| crystal | symmetry | system | functional | remark | result |
|---|---|---|---|---|---|
| PuP2ClO8 | #12 | - | r2SCAN | - | ΔHf -2.16 eV per atom |
| Cu2ZrGe | #63 | - | r2SCAN | - | plasma energy ħω_p 3.35 eV; root-mean-square Fermi velocity 4.38 ×10⁵ m/s; ρ0λ product 20.8 ×10⁻¹⁶ Ω m²; minimum plasma energy ħω_p 2.91 eV; maximum Drude plasma frequency 3.87 eV; ρλ product along the best axis 16.4 ×10⁻¹⁶ Ω m² |
| CaZr2Pt2 | #139 | - | r2SCAN | - | ħω_p (intraband, unscreened) 3.32 eV; minimum Drude plasma frequency over polarization directions 2.99 eV; position of the lowest plasmon resonance 10.94 eV; absorptance averaged over the solar spectrum in the opaque limit 50 %; luminous transmittance of a 10 nm thick film 33 %; bandwidth of hyperbolic dispersion 0.00 eV |
| a-Ge40Se60 | - | - | r2SCAN+rVV10 | a learned potential made the glass | average Ge Born effective charge Z* 2.32 e; average Se Born effective charge Z* -1.54 e |
| Ti4CoNi3Si4 | Pm | -4.5% uniaxial strain along [010] | r2SCAN | - | density of states N(E) averaged over approximately EF ± 0.4 eV 0.560 states/eV per atom; strain energy per atom 15.88 meV/atom; uniaxial stress (tension positive) -8.013 GPa |
| Mn2GeS4 | #62 | for T = 600 K | r2SCAN | - | wavenumber below which modes carry 50% of the heat in a polycrystal with 100 nm grains 49 1/cm; wavenumber below which modes carry 90% of the heat in a polycrystal with 100 nm grains 115 1/cm |
| CdAlSbTe | #160 | - | r2SCAN+rVV10 | - | shear modulus μ 22 GPa; Young's modulus of elasticity 58 GPa |
| Hf2NbZn | #123 | - | r2SCAN | - | average Hf Bader charge 0.82 e; average Nb Bader charge -0.61 e; average Zn Bader charge -1.03 e |
| HfIr2Cu | P4/mmm | - | r2SCAN | - | mean atomic volume 14.8 A^3/atom |
| Ca2Pd2In3 | #12 | - | r2SCAN | - | ħω_p (intraband, unscreened) 4.12 eV; minimum Drude plasma frequency over polarization directions 3.49 eV; position of the lowest plasmon resonance 11.00 eV; Q_LSP (−ε′/ε″) at 633 nm 0.46; absorptance averaged over the solar spectrum in the opaque limit 36 %; luminous transmittance of a 10 nm thick film 32 % |
| Ir5BeGa4 | #123 | Ir-193 Mossbauer data | r2SCAN | - | mean IS (vs. metallic Ir) -1.03 mm/s |
| Ba2AgAu3Ga4 | #115 | - | r2SCAN | - | orbital-resolved DOS at EF for Ba 5d (eV⁻¹ per Ba atom) 0.69; orbital-resolved DOS at EF for Ag 4d (eV⁻¹ per Ag atom) 0.078; orbital-resolved DOS at EF for Au 5d (eV⁻¹ per Au atom) 0.10; orbital-resolved DOS at EF for Ga 4s (eV⁻¹ per Ga atom) 0.050; orbital-resolved DOS at EF for Ga 4p (eV⁻¹ per Ga atom) 0.78 |
| Pd5InAl | #123 | - | r2SCAN | - | elastic tensor component C11 197 GPa; elastic tensor component C12 113 GPa; elastic tensor component C13 137 GPa; elastic tensor component C33 190 GPa; elastic tensor component C44 55.7 GPa; elastic tensor component C66 57.2 GPa |
| NaPu2F7 | #166 | - | r2SCAN+U | - | mean atomic volume 15.8 A^3/atom |
| Sr3Ca4Sn4 | #71 | - | r2SCAN | - | smallest tin–tin separation d_min 3.05 Å; nearest-neighbour Ca–Sn distance 3.16 Å; nearest-neighbour Sr–Sn distance 3.55 Å |
| InAlP2 | #115 | chromium at the indium position | r2SCAN with HSE06 band edges | - | (1+/0) thermodynamic transition level above the valence band edge 0.51 eV; donor ionization energy (1+/0) 1.76 eV; acceptor ionization energy (0/1-) 1.27 eV; (0/1-) thermodynamic transition level below the conduction band edge 1.00 eV; (1-/2-) thermodynamic transition level above the valence band edge 2.11 eV; (1-/2-) thermodynamic transition level below the conduction band edge 0.16 eV |